Computed values

crystal	symmetry	method	result
LaFeWO6	Pc	r²SCAN+U	electrons per atom (filled shells, La 5d) 1.1; band centre from the valence band top (filled shells, La 5d) -3.01 eV; electrons per atom (filled shells, La 4f) 0.2; band centre from the valence band top (filled shells, La 4f) -1.95 eV; electrons per atom (filled shells, Fe 3d) 5.6; band centre from the valence band top (filled shells, Fe 3d) -5.57 eV
Ca$_{4}$Cu$_{3}$Am$_{2}$O$_{8}$Cl$_{4}$	I4/mmm	r²SCAN+U+rVV10	electrons per atom (filled shells, O 2p) 5.1; band centre from the Fermi level (filled shells, O 2p) -4.13 eV; electrons per atom (filled shells, Cl 3p) 5.7; band centre from the Fermi level (filled shells, Cl 3p) -4.76 eV